According to vdW-DF2, Rh$_{3}$Zn (space group Pm$\bar{3}$m) has a unit cell volume of 61.95 Å³ and a number of atoms in the cell of 4.
According to PBE, orthorhombic barium metaplumbate has a unit cell volume of 328.2 Å³ and a number of formula units Z of 4.
At the r2SCAN level, LaPt$_{4}$Al$_{3}$ (space group C2/m) shows a unit cell volume (Z = 2) of 283.2 Å³ and a volume per atom of 17.70 Å³.
At the PBEsol level, AuAg$_{4}$Sb (space group P2/m) shows a unit cell volume (Z = 1) of 107.8 Å³.
At the HSE06 level, L21-TiNi$_{2}$Al shows a unit cell volume of 199.5 Å³ and a number of formula units Z of 4.
At the PET-OMat-S (machine-learned potential) level, Zr$_{4}$PdZn (space group P4/mmm) shows a unit cell volume of 122.5 Å³, a number of atoms in the cell of 6 and a volume per atom of 20.42 Å³.
At the PBEsol level, layered LiCoO2 (space group R-3m) shows a unit cell volume (hexagonal axes, 12 atoms) of 94.70 Å³ and a volume per atom of 7.892 Å³.
According to r2SCAN, SrLa$_{2}$YIr (space group P4/mmm) has a unit cell volume of 185.5 Å³, a number of formula units Z of 1 and a volume per atom of 37.09 Å³.